Computed values

compound & theory & remark & result \\
\hline
amorphous Co50Fe36B14 & r²SCAN & a learned potential made the glass & harmonic specific heat at 500 K 0.465 J/g·K; harmonic specific heat at 600 K 0.472 J/g·K \\
amorphous Hf$_{0.74}$Si$_{0.26}$O$_{x}$N$_{y}$ (N/(N+O) = 0.43) & r2SCAN+rVV10 & a learned potential made the glass & harmonic specific heat at 100 K 0.117 J/g·K; harmonic specific heat at 150 K 0.173 J/g·K; harmonic specific heat at 200 K 0.219 J/g·K; harmonic specific heat at 250 K 0.256 J/g·K; harmonic specific heat at room temperature 0.284 J/g·K; harmonic specific heat at 400 K 0.323 J/g·K \\
amorphous Hf$_{0.78}$Si$_{0.22}$O$_{x}$N$_{y}$ (N/(N+O) = 0.5) & r2SCAN+rVV10 & a learned potential made the glass & harmonic specific heat at 100 K 0.114 J/g·K; harmonic specific heat at 150 K 0.168 J/g·K; harmonic specific heat at 200 K 0.212 J/g·K; harmonic specific heat at 250 K 0.246 J/g·K; harmonic specific heat at room temperature 0.273 J/g·K; harmonic specific heat at 400 K 0.309 J/g·K \\
amorphous Zr$_{0.76}$La$_{0.24}$O$_{1.88}$ & r2SCAN+rVV10 & a learned potential made the glass & harmonic specific heat at 500 K 0.491 J/g·K; harmonic specific heat at 600 K 0.505 J/g·K \\
amorphous Ge$_{30}$Se$_{13}$Te$_{57}$ & r2SCAN+rVV10 & a learned potential made the glass & harmonic specific heat at 100 K 0.184 J/g·K; harmonic specific heat at 150 K 0.209 J/g·K; harmonic specific heat at 200 K 0.221 J/g·K; harmonic specific heat at 250 K 0.227 J/g·K; harmonic specific heat at room temperature 0.230 J/g·K; harmonic specific heat at 400 K 0.233 J/g·K \\
amorphous Ta$_{0.58}$Bi$_{0.19}$Ti$_{0.16}$Hf$_{0.07}$O$_{2.195}$ & r2SCAN+rVV10 & a learned potential made the glass & harmonic specific heat at 500 K 0.354 J/g·K; harmonic specific heat at 600 K 0.366 J/g·K \\
amorphous Ti74Nb20Pb6 oxide & r2SCAN+rVV10 & a learned potential made the glass & harmonic specific heat at 100 K 0.212 J/g·K; harmonic specific heat at 150 K 0.335 J/g·K; harmonic specific heat at 200 K 0.433 J/g·K; harmonic specific heat at 250 K 0.507 J/g·K; harmonic specific heat at room temperature 0.562 J/g·K; harmonic specific heat at 400 K 0.633 J/g·K \\
amorphous Ge$_{25}$Se$_{55}$Te$_{20}$ & r2SCAN+rVV10 & a learned potential made the glass & harmonic specific heat at 100 K 0.201 J/g·K; harmonic specific heat at 150 K 0.238 J/g·K; harmonic specific heat at 200 K 0.256 J/g·K; harmonic specific heat at 250 K 0.266 J/g·K; harmonic specific heat at room temperature 0.272 J/g·K; harmonic specific heat at 400 K 0.278 J/g·K \\